Computed values

| crystal | symmetry | case | method | electronic heat capacity coefficient γ [mJ/(mol K²)] |
|---|---|---|---|---|
| Hf2CrAg intermetallic | P4/mmm | - | PBEsol+DMFT | 9.848 |
| RhCoHgAl | F-43m | - | PBEsol+DMFT | 9.412 |
| RhCuTe4 | P2/m | - | PBEsol+DMFT | 4.992 |
| IrPdZnGa intermetallic | F-43m | - | PBEsol+DMFT | 3.696 |
| RhNiP (rhodium nickel phosphide) | P-62m | - | PBEsol+DMFT | 3.750 |
| VPd4Au3 intermetallic | Fmmm | (001) plane strained biaxially by -3%, remaining dimensions unchanged | PBEsol+DMFT | 63.144 |
| SrRh4P3 | P4/mmm | +2.4% shear strain between [110] and [001] | PBEsol+DMFT | 6.392 |
| NbIrCuAl intermetallic | F-43m | - | PBEsol+DMFT | 0.540 |